Calculated properties

MoCoB in Pnma, No. 62 was studied in r2SCAN, where its plasma energy in r2SCAN equals 1.91 eV, its resistivity at 300 K of a square wire 8 nm wide in r2SCAN equals 55.9 μΩ cm, its phonon-limited resistivity at 77 K by Ziman's formula in r2SCAN equals 3.16 μΩ cm, its Drude lifetime of the electrons at 300 K in r2SCAN equals 33.2 fs, its rise of the phonon-limited resistivity with temperature at 300 K in r2SCAN equals 0.427 % per K and its ratio of the highest to the lowest resistivity by direction in r2SCAN equals 1.71.